First-principles data

| Compound | Symmetry | Functional | CBM effective mass [m_e] |
|---|---|---|---|
| Li2ScGaBr6 | R3 | r2SCAN+rVV10 | 3.50 |
| Eu6Mg7H26 | C2/m | r²SCAN | 1.10 |
| Zn6S2Te3Se | P1 | PBEsol | 0.11 |
| Tl2PtBr4Cl2 | I4/mmm | r²SCAN | 0.51 |
| Sr2GeF8 | C2/m | PBEsol | 0.71 |
| Na3Pb2NbS6 | C2/m | r²SCAN | 2.30 |
| Li3H3I2ClBr3 | Cm | PBEsol | 0.41 |
| Li2NaTaSe2S2 | Fmm2 | LDA | 0.92 |
| Fr2PuBr6 | P-3m1 | r2SCAN+rVV10 | 22.00 |
| Zn4SeTe3 | I-42m | PBEsol | 0.09 |
| NaPbGaF6 | P312 | r²SCAN | 0.70 |
| AgLiCdO2 | C2/m | r²SCAN | 0.16 |